Calculated properties

formula & space group & case & functional & remark & result \\
\hline
monoclinic ZrO$_{2}$ & - & Cl–O defect pair (Cl$_{\mathrm{O}}$–O$_{\mathrm{i}}$) & hybrid DFT (HSE06) & Cl_O–O_i(+3) has rearranged away from the named sites & binding energy of the complex for Cl$_{\mathrm{O}}^{•}$ + O$_{\mathrm{i}}^{••}$ → (Cl$_{\mathrm{O}}$–O$_{\mathrm{i}}$)$^{•••}$ (positive if bound) 0.46 eV \\
RbNaPdF6 & P312 & - & hybrid DFT (HSE06) & - & computed bandgap energy 4.7 eV \\
CaNiVO(PO$_{4}$)$_{2}$ & Pnma & - & r2SCAN+U & - & principal EFG component V$_{zz}$ at the Ca site -1.98 ×10²¹ V/m²; asymmetry parameter of the electric field gradient at Ca 0.95; magnitude of C$_{Q}$(Ca) 1.96 MHz; highest nuclear quadrupole resonance frequency of calcium 0.379 MHz; principal EFG component V$_{zz}$ at the Ni site 5.24 ×10²¹ V/m²; asymmetry parameter of the electric field gradient at Ni 0.13 \\
sulvanite-type Cu3VTe4 & P-43m & - & r2SCAN and r2SCAN+rVV10 & signs depend on the cell's orientation & electro-optical coefficient r41 0.51 pm/V \\
RbSrScF6 & Imma & - & DFT (r2SCAN) & - & mean Bader charge on rubidium atoms 0.93 e; mean Bader charge on strontium atoms 1.73 e; mean Bader charge on scandium atoms 2.23 e; mean Bader charge on fluorine atoms -0.81 e \\
Cu$_{2}$MnHfS$_{4}$ & I$\bar{4}$2m & (010) plane strained biaxially by +2% & vdW-DF-C09 & - & largest local spin magnetic moment μ$_{spin}$ 4.301 Bohr magnetons \\
MnRhTiS$_{4}$ & Cm & - & hybrid DFT (HSE06) & - & computed bandgap energy 0.0 eV \\
CuZn$_{2}$In & P2$_{1}$/m & - & DFT (r2SCAN) & - & energy width ΔE of the hyperbolic window 0.00 eV; absorptive part ε$_{2}$ of the interband dielectric function averaged from 800 to 2500 nm 68 \\
Sr$_{2}$MnS$_{2}$F$_{2}$ & P$\bar{4}$m2 & - & DFT (r2SCAN) & - & Néel point 190 K; T$_{MF}$ 464 K; paramagnetic Curie temperature θ$_{p}$ -466 K; width of the magnon spectrum 50 meV; maximum magnon velocity 21 km s⁻¹; min. magnon speed 0.77 km s⁻¹ \\
CsNaTiO$_{3}$ & Cmcm & - & DFT (r2SCAN) & - & Froehlich coupling parameter of the electron polaron 4.53; electron polaron stabilization energy 264 meV; effective mass of the electron polaron 6.8 mₑ; hole Fröhlich coupling constant 5.78; effective longitudinal optical phonon frequency 56 meV \\
Nb2FeNiSn2 & I-42d & at 600 K & DFT (r2SCAN) & - & lattice contribution to the thermal conductivity parallel to a 8.4 W/mK; b-direction phonon thermal conductivity k$_{ph}$ 8.4 W/mK; phonon thermal conductivity parallel to c 8.2 W/mK \\
IrPSe & Pmn2$_{1}$ & - & DFT (r2SCAN) & - & formation energy per atom -0.7 eV per atom \\
CrAs$_{3}$ & Im$\bar{3}$ & - & DFT (r2SCAN) & - & g(E$_{F}$) 0.12 per eV per atom \\
CsVOF4 & Pnma & - & DFT (r2SCAN) & - & formation energy per atom -3.1 eV per atom \\
Zn3TeO6 & C2/c & - & DFT (r2SCAN) & - & G-modulus 52 GPa; Young modulus 141 GPa \\
Ca$_{3}$La$_{3}$Pd$_{4}$ & Amm2 & - & DFT (r2SCAN) & - & energy width ΔE of the hyperbolic window 0.00 eV; absorptive part ε$_{2}$ of the interband dielectric function averaged from 800 to 2500 nm 37 \\
ScHf$_{2}$N$_{3}$ & P$\bar{3}$m1 & - & DFT (r2SCAN) & - & tensile strain at maximum stress 18 %; ideal tensile strength in the [001] direction 58.9 GPa \\
Ti2RhPdCu2Al2 & P-4m2 & - & DFT (r2SCAN) & - & absorptive part ε$_{2}$ of the interband dielectric function averaged from 800 to 2500 nm 27 \\
La$_{4}$S$_{2}$TeSeH$_{4}$ & C2/m & (010) plane strained biaxially by -1.5% & DFT (r2SCAN) & - & low-frequency dielectric constant 15 \\
Cmc21 Si2N2O(110) on Cmc21 Zn2PN3(100) & - & - & r2SCAN+rVV10 & - & work of separation 2.74 J/m2; shortest film–substrate distance 1.77 Å; interfacial dipole 1.07 eV \\
caesium magnesium bromide & P6$_{3}$/mmc & (10$\bar{1}$0) slab, 19.6 Å thin film & HISS & - & surface ionization potential 7.0 eV \\
Sc$_{3}$Ni$_{2}$Cu & P4/mmm & - & DFT (r2SCAN) & - & optical absorption per unit volume of a small spherical particle in water between 400 and 700 nm 23 μm²/μm³; optical absorption per unit volume of a small spherical particle in water between 700 and 1350 nm 8.9 μm²/μm³ \\
S in place of Si at the interface of Ti5Si3(0001) on Si(111) & - & 1.95×10¹⁴ per cm² & hybrid DFT (HSE06) & another sort of site lies lower; a lone dopant may differ; an idealized interface; the same calculation in r2SCAN failed its lab check & ΔSBH for electrons (doped − undoped) -0.06 eV \\
AlTe & R$\bar{3}$m & - & r2SCAN+rVV10 & - & principal EFG component V$_{zz}$ at the Al site -3.48 ×10²¹ V/m²; asymmetry parameter of the electric field gradient at Al 0.00; magnitude of C$_{Q}$(Al) 12.3 MHz; highest nuclear quadrupole resonance frequency of aluminum 3.70 MHz; principal EFG component V$_{zz}$ at the Te site -14.4 ×10²¹ V/m²; asymmetry parameter of the electric field gradient at Te 0.00 \\
Y$_{3}$NbPt$_{12}$ & P4/mmm & - & DFT (r2SCAN) & - & color coordinate L* 81; a* value 1; b* value -2; C* 3 \\
Pb$_{2}$Mn$_{3}$O$_{8}$ & C2/m & - & r2SCAN+U+rVV10 & - & interlayer slip barrier per unit area 18.44 meV Å⁻² \\
RbSn$_{4}$S$_{8}$ & C2/m & - & r2SCAN+rVV10 & without LO-TO splitting & ω$_{max}$(Γ) 337 cm^-1 \\
BiIn$_{4}$SnS$_{8}$ & R3m & - & r2SCAN+rVV10 & - & formation energy per atom -0.6 eV per atom \\
ordered Hf$_{0.75}$Zr$_{0.125}$Ti$_{0.125}$ & Amm2 & - & DFT (r2SCAN) & - & wavelength of the dip in R(λ) 690 nm; reflectivity at the dip wavelength 55 % \\
CaHfRh & P4/nmm & - & DFT (r2SCAN) & - & Drude plasma energy ħΩ_p 3.00 eV; v$_{F}$,rms 2.96 ×10⁵ m/s; figure of merit ρ$_{0λ}$ 17.6 ×10⁻¹⁶ Ω m²; smallest principal plasma frequency 2.06 eV; highest plasma frequency ω$_{p}$ in any direction 3.38 eV; ρλ product along the best axis 14.1 ×10⁻¹⁶ Ω m² \\
Mo2C & P-31m & at 300 K & DFT (r2SCAN) & - & phonon frequency at 50% of cumulative κ$_{lat}$ (grain size 100 nm) 113 cm^-1; phonon frequency at 90% of cumulative κ$_{lat}$ (grain size 100 nm) 230 cm^-1 \\
VIr2Zn & P4/mmm & at 2 GPa & PET-MAD-S 1.6 (machine-learned potential) & - & lowest optical phonon frequency at Γ (imaginary shown as negative) 88.68 cm^-1 \\